crystal  symmetry  functional  result
C30H30HgN4  No. 2  r2SCAN + spin-orbit coupling  spin splitting ΔEVB 0.00 meV; k-linear spin-splitting coefficient of the valence band 0.00 eV Å; magnitude of the conduction-band spin splitting 0.00 meV; conduction band spin splitting parameter αc 0.00 eV Å
CeSe2Cl2  No. 12  r2SCAN + spin-orbit coupling  spin splitting ΔEVB 0.00 meV; k-linear spin-splitting coefficient of the valence band 0.00 eV Å; magnitude of the conduction-band spin splitting 0.00 meV; conduction band spin splitting parameter αc 0.00 eV Å
sodium tetrafluoroantimonate (NaSbF4)  No. 14  r2SCAN + spin-orbit coupling  spin splitting ΔEVB 0.00 meV; k-linear spin-splitting coefficient of the valence band 0.00 eV Å; magnitude of the conduction-band spin splitting 0.00 meV; conduction band spin splitting parameter αc 0.00 eV Å
barium palladium oxide (BaPdO3)  No. 166  r2SCAN + spin-orbit coupling  spin splitting ΔEVB 0.00 meV; k-linear spin-splitting coefficient of the valence band 0.00 eV Å; magnitude of the conduction-band spin splitting 0.00 meV; conduction band spin splitting parameter αc 0.00 eV Å
Nb2SiTe4  P21/c  r2SCAN + spin-orbit coupling  spin splitting ΔEVB 0.00 meV; k-linear spin-splitting coefficient of the valence band 0.00 eV Å; magnitude of the conduction-band spin splitting 0.00 meV; conduction band spin splitting parameter αc 0.00 eV Å
TlSnBr3  R3c  r2SCAN + spin-orbit coupling  spin splitting ΔEVB 43 meV; k-linear spin-splitting coefficient of the valence band 0.36 eV Å; magnitude of the conduction-band spin splitting 17 meV
calcium metasilicate (CaSiO3)  No. 14  r2SCAN + spin-orbit coupling  spin splitting ΔEVB 0.00 meV; k-linear spin-splitting coefficient of the valence band 0.00 eV Å; magnitude of the conduction-band spin splitting 0.00 meV; conduction band spin splitting parameter αc 0.00 eV Å
ordered Rb1.5K0.5TlBr3  No. 12  r2SCAN + spin-orbit coupling  spin splitting ΔEVB 0.00 meV; k-linear spin-splitting coefficient of the valence band 0.00 eV Å; magnitude of the conduction-band spin splitting 0.00 meV; conduction band spin splitting parameter αc 0.00 eV Å
Cd2GeBr6  No. 162  r2SCAN + spin-orbit coupling  spin splitting ΔEVB 0.00 meV; k-linear spin-splitting coefficient of the valence band 0.00 eV Å; magnitude of the conduction-band spin splitting 0.00 meV; conduction band spin splitting parameter αc 0.00 eV Å
YAs3S6  No. 11  r2SCAN + spin-orbit coupling  spin splitting ΔEVB 0.00 meV; k-linear spin-splitting coefficient of the valence band 0.00 eV Å; magnitude of the conduction-band spin splitting 0.00 meV; conduction band spin splitting parameter αc 0.00 eV Å
C6H6CdN8O4  C2/c  r2SCAN + spin-orbit coupling  spin splitting ΔEVB 0.00 meV; k-linear spin-splitting coefficient of the valence band 0.00 eV Å; magnitude of the conduction-band spin splitting 0.00 meV; conduction band spin splitting parameter αc 0.00 eV Å
ordered Cs0.5Rb1.5AgBi  No. 6  r2SCAN + spin-orbit coupling  spin splitting ΔEVB 38 meV; magnitude of the conduction-band spin splitting 0.00 meV; conduction band spin splitting parameter αc 0.20 eV Å
CaI2·6H2O  No. 150  r2SCAN + spin-orbit coupling  spin splitting ΔEVB 4 meV; magnitude of the conduction-band spin splitting 0.00 meV
potassium pentachloronitrosylruthenate(II) (K2RuONCl5)  No. 62  r2SCAN + spin-orbit coupling  spin splitting ΔEVB 0.00 meV; k-linear spin-splitting coefficient of the valence band 0.00 eV Å; magnitude of the conduction-band spin splitting 0.00 meV; conduction band spin splitting parameter αc 0.00 eV Å
barium indium arsenide (Ba3InAs3)  No. 64  r2SCAN + spin-orbit coupling  spin splitting ΔEVB 0.00 meV; k-linear spin-splitting coefficient of the valence band 0.00 eV Å; magnitude of the conduction-band spin splitting 0.00 meV; conduction band spin splitting parameter αc 0.00 eV Å
C13H11N3O2  Cc  r2SCAN + spin-orbit coupling  spin splitting ΔEVB 0.00 meV; magnitude of the conduction-band spin splitting 0.00 meV